Formula	Symmetry	Method	Remark	min. phonon freq. (imag. as negative) [cm⁻¹]
PtTeSe4	C2/m	r2SCAN+rVV10	has imaginary modes	-11